DFT results

Q: What does DFT-r2SCAN give for ZrHf₂Sc (space group Imm2, #44)?
A: The resistivity times mean free path along worst axis is 29.6 ×10⁻¹⁶ Ω m².

Q: What does r²SCAN+rVV10 give for Y₃Te₂S (space group P3̄m1, #164)?
A: The resistivity times mean free path along worst axis is 19.2 ×10⁻¹⁶ Ω m².

Q: What does DFT-r2SCAN give for Sr5PdAu2 (space group I4/mcm)?
A: The resistivity times mean free path along worst axis is 38.7 ×10⁻¹⁶ Ω m².

Q: What does DFT-r2SCAN give for Ni₂Co (space group C2/m, #12)?
A: The resistivity times mean free path along worst axis is 9.19 ×10⁻¹⁶ Ω m² and the spin polarisation of current is 57 %.

Q: What does DFT-r2SCAN give for SnZn₃Ag₄Sr₂ (space group P4̄m2, #115)?
A: The resistivity times mean free path along worst axis is 25.4 ×10⁻¹⁶ Ω m².

Task: estimate the DFT-r2SCAN result for NiCoV₂Nb₂ (space group Amm2, #38).
Answer: resistivity times mean free path along worst axis 44.1 ×10⁻¹⁶ Ω m²

Q: What does DFT-r2SCAN give for jacutingaite (Pt₂HgSe₃)?
A: The resistivity times mean free path along worst axis is 121 ×10⁻¹⁶ Ω m².

Task: estimate the DFT-r2SCAN result for AgEuAs (space group P6₃/mmc, #194).
Answer: resistivity times mean free path along worst axis 303 ×10⁻¹⁶ Ω m² and spin polarisation of current 100 %

Q: What does DFT-r2SCAN give for Sr3Pt7B2 (space group R-3m)?
A: The resistivity times mean free path along worst axis is 45.8 ×10⁻¹⁶ Ω m².

Q: What does DFT-r2SCAN give for Zn₅Rh₈B₄ (space group Cmmm, #65)?
A: The resistivity times mean free path along worst axis is 36.0 ×10⁻¹⁶ Ω m².

Task: estimate the DFT-r2SCAN result for Al₄Ni₅Ti (space group P4/mmm, #123).
Answer: resistivity times mean free path along worst axis 11.3 ×10⁻¹⁶ Ω m²

Q: What does DFT-r2SCAN give for NbPtMgO₆ (space group P4₂nm, #102)?
A: The resistivity times mean free path along worst axis is 78.4 ×10⁻¹⁶ Ω m² and the spin polarisation of current is -98 %.

Task: estimate the DFT-r2SCAN result for Ir₄NbY₂Si₃ (space group P4̄m2, #115).
Answer: resistivity times mean free path along worst axis 46.8 ×10⁻¹⁶ Ω m²

Task: estimate the DFT-r2SCAN result for Al₂CuNi₂ (space group C2/c, #15).
Answer: resistivity times mean free path along worst axis 16.8 ×10⁻¹⁶ Ω m²

Q: What does DFT-r2SCAN give for Al₂Ga₉Sr₃ (space group Immm, #71)?
A: The resistivity times mean free path along worst axis is 19.1 ×10⁻¹⁶ Ω m².

Q: What does DFT-r2SCAN give for Ga₅PtRu₄ (space group P4/mmm, #123)?
A: The resistivity times mean free path along worst axis is 18.8 ×10⁻¹⁶ Ω m² and the spin polarisation of current is -1 %.

Q: What does DFT-r2SCAN give for La2Y3S4 (space group C2/m)?
A: The resistivity times mean free path along worst axis is 26.6 ×10⁻¹⁶ Ω m².

Q: What does DFT-r2SCAN give for CaCu2Ga3 (space group P6/mmm)?
A: The resistivity times mean free path along worst axis is 13.6 ×10⁻¹⁶ Ω m².

Task: estimate the r²SCAN+rVV10 result for InGaBi (space group P21/m).
Answer: resistivity times mean free path along worst axis 13.7 ×10⁻¹⁶ Ω m²

Task: estimate the DFT-r2SCAN result for PtCo₂Nb₂ (space group P4/mbm, #127).
Answer: resistivity times mean free path along worst axis 28.1 ×10⁻¹⁶ Ω m²

Q: What does DFT-r2SCAN give for GaZnAg₆Ba₂ (space group R3̄m, #166)?
A: The resistivity times mean free path along worst axis is 23.6 ×10⁻¹⁶ Ω m².

Task: estimate the DFT-r2SCAN result for RhNb₂Ta (space group P4₂/mmc, #131).
Answer: resistivity times mean free path along worst axis 16.2 ×10⁻¹⁶ Ω m²

Q: What does DFT-r2SCAN give for Mo₂V₆Nb (space group C2/m, #12)?
A: The resistivity times mean free path along worst axis is 10.6 ×10⁻¹⁶ Ω m² and the spin polarisation of current is 10 %.

Task: estimate the r²SCAN+rVV10 result for MnLa₃S₆ (space group Cmc2₁, #36).
Answer: resistivity times mean free path along worst axis 580 ×10⁻¹⁶ Ω m² and spin polarisation of current 100 %